DFT-r2SCAN predicts that a random alloy of RuSi0.5Al0.5 [Pm-3m] has a mean Ru–Si NN distance of 2.52 angstrom and a mean Ru–Al NN distance of 2.57 angstrom.

r2SCAN+rVV10 gives a random alloy of CuAlTe0.5Se1.5 [I-42d] a mean Cu–Te NN distance of 2.54 angstrom, a mean Cu–Se NN distance of 2.42 angstrom, a mean Al–Te NN distance of 2.59 angstrom and a mean Al–Se NN distance of 2.41 angstrom.

r2SCAN+rVV10 gives a chemically disordered alloy of In₀.₄₈₉Al₀.₅₁₁Sb [F-43m, No. 216] a mean In–Sb NN distance of 2.81 angstrom and a mean Al–Sb NN distance of 2.68 angstrom.

r2SCAN+rVV10 predicts that a random alloy of HfSe2.25S0.75 [P21/m] has a mean Hf–Se NN distance of 2.77 angstrom, a mean Hf–S NN distance of 2.70 angstrom, an average Se–Se nearest-neighbor distance of 2.36 angstrom, a mean Se–S NN distance of 2.23 angstrom and an average S–S nearest-neighbor distance of 2.09 angstrom.

DFT-r2SCAN predicts that a chemically disordered alloy of BaAl₂GeSi [I4/mmm, No. 139] has a mean Al–Ge NN distance of 2.58 angstrom and a mean Al–Si NN distance of 2.54 angstrom.

r2SCAN+rVV10 predicts that a chemically disordered alloy of AgIn₀.₇₅Ga₀.₂₅Te₂ [I-42d, No. 122] has a mean In–Te NN distance of 2.80 angstrom and a mean Ga–Te NN distance of 2.64 angstrom.

DFT-r2SCAN gives a chemically disordered alloy of Ba₀.₁Sr₀.₉MoO₄ [I4₁/a, No. 88] a mean Ba–O NN distance of 2.71 angstrom and a mean Sr–O NN distance of 2.61 angstrom.

DFT-r2SCAN gives a random alloy of Sr1.5Ca0.5CuO3 [Immm] a mean Sr–O NN distance of 2.58 angstrom and a mean Ca–O NN distance of 2.51 angstrom.

DFT-r2SCAN gives a random alloy of Cu2SiSe1.875S1.125 [Cc] a mean Cu–Se NN distance of 2.41 angstrom, a mean Cu–S NN distance of 2.29 angstrom, a mean Si–Se NN distance of 2.31 angstrom and a mean Si–S NN distance of 2.19 angstrom.

r2SCAN+U gives a chemically disordered alloy of Mo₀.₂₅V₀.₇₅O₂ [P4₂/mnm, No. 136] a mean Mo–O NN distance of 1.99 angstrom and a mean V–O NN distance of 1.95 angstrom.

DFT-r2SCAN gives a random alloy of Ni3Si0.5Ge0.5 [Pm-3m] a mean Ni–Si NN distance of 2.46 angstrom and a mean Ni–Ge NN distance of 2.49 angstrom.

r2SCAN+U predicts that a random alloy of CaNi0.75Fe0.25Si2O6 [C2/c] has a mean Ni–O NN distance of 2.08 angstrom and a mean Fe–O NN distance of 2.12 angstrom.

DFT-r2SCAN predicts that a chemically disordered alloy of Cd₀.₂₅Mg₀.₇₅SiAs₂ [I-42d, No. 122] has a mean Cd–As NN distance of 2.65 angstrom and a mean Mg–As NN distance of 2.62 angstrom.

r2SCAN+rVV10 gives a chemically disordered alloy of Pt₀.₈₅₇Po₀.₁₄₃S₂ [P-3m1, No. 164] a mean Pt–S NN distance of 2.40 angstrom and a mean Po–S NN distance of 2.69 angstrom.

DFT-r2SCAN gives a chemically disordered alloy of CdGe₀.₁₂₅Si₀.₈₇₅P₂ [I-42d, No. 122] a mean Ge–P NN distance of 2.33 angstrom and a mean Si–P NN distance of 2.26 angstrom.

DFT-r2SCAN predicts that a chemically disordered alloy of Ti₀.₅Zr₀.₅ [P6₃/mmc, No. 194] has an average Ti–Ti nearest-neighbor distance of 3.02 angstrom, a mean Ti–Zr NN distance of 3.07 angstrom and an average Zr–Zr nearest-neighbor distance of 3.13 angstrom.

r2SCAN+rVV10 gives a random alloy of PtTe1.48S0.52 [P-3m1] a mean Pt–Te NN distance of 2.68 angstrom and a mean Pt–S NN distance of 2.47 angstrom.

DFT-r2SCAN predicts that a chemically disordered alloy of Y₀.₅In₁.₅O₃ [Ia-3, No. 206] has a mean Y–O NN distance of 2.26 angstrom and a mean In–O NN distance of 2.20 angstrom.

r2SCAN+rVV10 gives a random alloy of InP0.622As0.378 [F-43m] a mean In–P NN distance of 2.56 angstrom and a mean In–As NN distance of 2.62 angstrom.

r2SCAN+U gives a chemically disordered alloy of LuV₀.₂₅Fe₀.₇₅O₃ [Pnma, No. 62] a mean V–O NN distance of 2.01 angstrom and a mean Fe–O NN distance of 2.02 angstrom.

r2SCAN+rVV10 gives a chemically disordered alloy of Pt₀.₅Pd₀.₅Te₂ [P-3m1, No. 164] a mean Pt–Te NN distance of 2.70 angstrom and a mean Pd–Te NN distance of 2.71 angstrom.